Compound, Space group, System, Theory, Remark, Result
calcite-type indium borate, -, n-type carriers, r2SCAN + SOC, -, absolute Seebeck coefficient S(T = 600 K) at doping level N = 1e+18 cm⁻³ -483 μV/K; absolute Seebeck coefficient S(T = 600 K) at doping level N = 1e+19 cm⁻³ -288 μV/K; absolute Seebeck coefficient S(T = 600 K) at doping level N = 1e+20 cm⁻³ -116 μV/K
BiIrP, P2_1/c, hole carriers, HSE06 + SOC, -, absolute Seebeck coefficient S(T = 600 K) at doping level N = 1e+18 cm⁻³ 270 μV/K; absolute Seebeck coefficient S(T = 600 K) at doping level N = 1e+19 cm⁻³ 401 μV/K; absolute Seebeck coefficient S(T = 600 K) at doping level N = 1e+20 cm⁻³ 219 μV/K; absolute Seebeck coefficient S(T = 600 K) at doping level N = 1e+21 cm⁻³ 72 μV/K
CuYBaSeS2, Cmcm, hole carriers, HSE06 + SOC, -, absolute Seebeck coefficient S(T = 600 K) at doping level N = 1e+18 cm⁻³ 602 μV/K; absolute Seebeck coefficient S(T = 600 K) at doping level N = 1e+19 cm⁻³ 406 μV/K; absolute Seebeck coefficient S(T = 600 K) at doping level N = 1e+20 cm⁻³ 227 μV/K; absolute Seebeck coefficient S(T = 600 K) at doping level N = 1e+21 cm⁻³ 90 μV/K
Sc7CoBr12, R-3, n-type carriers, r2SCAN + SOC, "The undoped crystal's own electrons and holes change the coefficient by 10 μV/K or more up to 10²⁰ per cm³ at 300 K, up to 10²¹ at 600 K and up to 10²¹ at 900 K, and the second set's often at heavier doping and lower temperature too. Those values, of which some even have their sign reversed, hang on the gap, and on giving electrons and holes the same relaxation time. r2SCAN usually makes a gap too narrow. HSE06 gives these bands a gap of 0.64 eV; The electrons are so heavy that they may hop rather than move in bands, which the calculation assumes", absolute Seebeck coefficient S(T = 600 K) at doping level N = 1e+18 cm⁻³ 157 μV/K; absolute Seebeck coefficient S(T = 600 K) at doping level N = 1e+19 cm⁻³ 154 μV/K; absolute Seebeck coefficient S(T = 600 K) at doping level N = 1e+20 cm⁻³ 121 μV/K; absolute Seebeck coefficient S(T = 600 K) at doping level N = 1e+21 cm⁻³ -74 μV/K
CuRb3O2, P2_1/c, n-type carriers, HSE06 + SOC, -, absolute Seebeck coefficient S(T = 600 K) at doping level N = 1e+18 cm⁻³ -540 μV/K; absolute Seebeck coefficient S(T = 600 K) at doping level N = 1e+19 cm⁻³ -343 μV/K; absolute Seebeck coefficient S(T = 600 K) at doping level N = 1e+20 cm⁻³ -161 μV/K; absolute Seebeck coefficient S(T = 600 K) at doping level N = 1e+21 cm⁻³ -32 μV/K
Ca2Pd3Ge, R-3m, holes, r2SCAN + SOC, "The undoped crystal's own electrons and holes change the coefficient by 10 μV/K or more up to 10²¹ per cm³ at 300 K, up to 10²¹ at 600 K and up to 10²¹ at 900 K, and the second set's often at heavier doping and lower temperature too. Those values, of which some even have their sign reversed, hang on the overlap, and on giving electrons and holes the same relaxation time", absolute Seebeck coefficient S(T = 600 K) at doping level N = 1e+18 cm⁻³ -13 μV/K; absolute Seebeck coefficient S(T = 600 K) at doping level N = 1e+19 cm⁻³ -13 μV/K; absolute Seebeck coefficient S(T = 600 K) at doping level N = 1e+20 cm⁻³ -13 μV/K; absolute Seebeck coefficient S(T = 600 K) at doping level N = 1e+21 cm⁻³ -10 μV/K
K4Ru(NO2)6 (potassium hexanitroruthenate(II)), R-3, n-type carriers, r2SCAN + SOC, "The electrons are so heavy that they may hop rather than move in bands, which the calculation assumes", absolute Seebeck coefficient S(T = 600 K) at doping level N = 1e+18 cm⁻³ -817 μV/K; absolute Seebeck coefficient S(T = 600 K) at doping level N = 1e+19 cm⁻³ -618 μV/K; absolute Seebeck coefficient S(T = 600 K) at doping level N = 1e+20 cm⁻³ -420 μV/K; absolute Seebeck coefficient S(T = 600 K) at doping level N = 1e+21 cm⁻³ -220 μV/K
In5S5Br, Pmn2_1, hole carriers, r2SCAN + SOC, -, absolute Seebeck coefficient S(T = 600 K) at doping level N = 1e+18 cm⁻³ 589 μV/K; absolute Seebeck coefficient S(T = 600 K) at doping level N = 1e+19 cm⁻³ 391 μV/K; absolute Seebeck coefficient S(T = 600 K) at doping level N = 1e+20 cm⁻³ 198 μV/K; absolute Seebeck coefficient S(T = 600 K) at doping level N = 1e+21 cm⁻³ 39 μV/K